Calculated properties

| Compound | Symmetry | Theory | Remark | Result |
|---|---|---|---|---|
| La3Sn2 | P4/mbm | r2SCAN | - | unit cell volume (10 atoms) 337.4 Å³ |
| NaCaP | P-62m | r2SCAN | - | volume of the unit cell (9 atoms) 203.6 Å³; volume per atom 22.62 Å³ |
| titanium monotelluride | Pnma | HSE06 | - | unit cell volume (Z = 4) 169.2 Å³; volume per atom 21.15 Å³ |
| CuPdBiSe3 | P212121 | PET-MAD-S 1.6 (machine-learned potential) | - | unit cell volume (24 atoms) 556.5 Å³ |
| La2FeGe4 | Amm2 | r2SCAN | doubtful | unit cell volume (14 atoms) 314.1 Å³; volume per atom 22.43 Å³ |
| Rb2AuSb | Cmcm | r2SCAN+rVV10 | - | cell volume V (16 atoms) 584.8 Å³ |
| InAlPSb | P21/m | PET-OMAD-S (machine-learned potential) | - | cell volume (8 atoms) 179.5 Å³ |
| BaPtZnIn | R3m | HSE12s+SOC | - | volume of the conventional unit cell (hexagonal axes, Z = 3) 323.4 Å³ |
| C22H18O2 | P-1 | rVV10 | - | unit cell volume (Z = 2) 756.1 Å³; volume per atom 9.001 Å³ |
| Ag2HgO4 | I41/a | r2SCAN | - | unit cell volume 359.0 Å³; number of atoms in the cell 28 |
| ScAl5N6 | P-4m2 | PET-OMat-S (machine-learned potential) | - | volume of the conventional unit cell (12 atoms) 135.3 Å³; volume per atom 11.28 Å³ |
| La2CuAl7 | I4/mmm | r2SCAN | - | volume of the unit cell (Z = 4) 814.4 Å³ |
| MgCdSn2Bi4 | I-4 | LDA | - | cell volume V (16 atoms) 575.1 Å³ |
| wurtzite indium nitride | P63mc | PET-OMAD-S (machine-learned potential) | - | unit cell volume (Z = 2) 62.12 Å³ |
| TaMo3N4 | P-3m1 | HSE12s | - | cell volume (8 atoms) 79.12 Å³ |
| Mg2ScPd2 | P-3m1 | PET-OMAD-S (machine-learned potential) | - | cell volume (Z = 1) 95.64 Å³ |